Simulation summary

With r2SCAN, we obtain for tetragonal SiS2 (space group I-42d, #122) (remark: signs depend on the cell's orientation) a second-order nonlinear coefficient d14 of 11.2 pm/V.

With r2SCAN+rVV10, we obtain for NaP2Po (space group P21/m) a Bader partial charge averaged over Na sites of 0.85 e, a Bader partial charge averaged over P sites of -0.20 e and a Bader partial charge averaged over Po sites of -0.45 e.

With HSE06, we obtain for VW2B2 (space group P4/mbm) a lowest optical phonon frequency at Γ (imaginary shown as negative) of 113.6 cm-1.

Calculations on neutral Ga on the In site in ordered In0.5Ga0.5BN2 (space group I-42m, #121) (72-atom supercell, elemental reference states) with PBEsol yield a defect formation enthalpy ΔHf of -2.28 eV.